Calculated properties

zinc blende Si₀.₅Ge₀.₅ in F4̄3m, no. 216, under uniaxial strain of -3.6% in the [001] direction; Tersoff (force field); energy difference ΔE with respect to the unstrained lattice 9.297 meV atom⁻¹; σ_uniaxial (tensile > 0) -3.775 GPa